r2SCAN predicts that SrAuZn [Imma] has an electron-phonon coupling strength λ of 0.951 and a mean free path of electrons at room temperature of 3.178 nm.

r2SCAN predicts that RhPtZnIn [Pmmm] has an electron-phonon coupling strength λ of 0.159 and a mean free path of electrons at room temperature of 25.32 nm.